DFT results

According to r2SCAN, Ag<sub>4</sub>AlGaB<sub>2</sub>S<sub>8</sub> (C2) has a unit cell volume of 597.4 Å³, a number of atoms in the cell of 32 and a volume per atom of 18.67 Å³. According to r2SCAN, Ba<sub>2</sub>TiTaO<sub>6</sub> (P4/mmm) has a unit cell volume (10 atoms) of 133.0 Å³ and a volume per atom of 13.30 Å³.